[DFT-r2SCAN] Zr2InN MAX phase, 300 K: median free path (heat carriers) = 27 nm, median speed (heat carriers) = 2.3 km/s, median lifetime (heat carriers) = 11 ps
[r2SCAN+U] Mg30NiFeO32 [P4/mmm], at 600 K: median free path (heat carriers) = 80 nm, median speed (heat carriers) = 5.9 km/s, median lifetime (heat carriers) = 13 ps
[DFT-r2SCAN] AgMnCr4Se8 [F-43m], at 300 K: median free path (heat carriers) = 120 nm, median speed (heat carriers) = 1.9 km/s, median lifetime (heat carriers) = 42 ps
[DFT-r2SCAN] Sr2CaPtO6 [#14], 600 K: median free path (heat carriers) = 11 nm, median speed (heat carriers) = 2.7 km/s, median lifetime (heat carriers) = 4.0 ps
[DFT-r2SCAN] MgCrSe2 [P4/mmm], at 300 K: median free path (heat carriers) = 26 nm, median speed (heat carriers) = 2.5 km/s, median lifetime (heat carriers) = 10 ps
[DFT-r2SCAN] GaSnAsO6 [#163], 300 K: median free path (heat carriers) = 96 nm, median speed (heat carriers) = 4.0 km/s, median lifetime (heat carriers) = 23 ps
[DFT-r2SCAN] monoclinic wolframite-type copper tungstate, 300 K: median free path (heat carriers) = 31 nm, median speed (heat carriers) = 2.7 km/s, median lifetime (heat carriers) = 10 ps
[DFT-r2SCAN] HfTiO4 [P21212], at 300 K: median free path (heat carriers) = 33 nm, median speed (heat carriers) = 2.9 km/s, median lifetime (heat carriers) = 9.2 ps
[DFT-r2SCAN] LiBeP [P4/nmm], at 300 K: median free path (heat carriers) = 13 nm, median speed (heat carriers) = 4.5 km/s, median lifetime (heat carriers) = 3.2 ps
[r2SCAN+rVV10] CsGdCdTe3 [#63], 300 K: median free path (heat carriers) = 15 nm, median speed (heat carriers) = 1.3 km/s, median lifetime (heat carriers) = 12 ps
[DFT-r2SCAN] Y3Au3Sb4 [#220], 300 K: median free path (heat carriers) = 48 nm, median speed (heat carriers) = 1.9 km/s, median lifetime (heat carriers) = 25 ps
[r2SCAN+rVV10] BaLaAgS3 [Pnma], at 300 K: median free path (heat carriers) = 15 nm, median speed (heat carriers) = 1.7 km/s, median lifetime (heat carriers) = 10 ps
[r2SCAN+rVV10] molybdenum sulfide selenide [#187], 600 K: median free path (heat carriers) = 68 nm, median speed (heat carriers) = 3.3 km/s, median lifetime (heat carriers) = 16 ps
[r2SCAN+U] NiIrTeO6 [#163], 300 K: median free path (heat carriers) = 45 nm, median speed (heat carriers) = 2.9 km/s, median lifetime (heat carriers) = 14 ps
[r2SCAN+U] MnPdTeO6 [P-31c], at 300 K: median free path (heat carriers) = 48 nm, median speed (heat carriers) = 3.1 km/s, median lifetime (heat carriers) = 15 ps
[DFT-r2SCAN] CaZn2WN4 [#31], 300 K: median free path (heat carriers) = 91 nm, median speed (heat carriers) = 2.8 km/s, median lifetime (heat carriers) = 28 ps